Computed values

[GGA-PBEsol] Ti2CSn [P63/mmc], on the lattice of Ti2CGe: average nearest-neighbour interatomic distance = 2.244 Å, mean distance d_avg of the 12 nearest atoms from the Sn site = 2.912 Å
[GGA-PBEsol] GaAs, +2.4% [110] uniaxial strain, lateral dimensions fixed: average nearest-neighbour interatomic distance = 2.463 Å, smallest first-neighbour distance of arsenic = 2.463 Å, largest As–ligand distance in the first coordination shell = 2.482 Å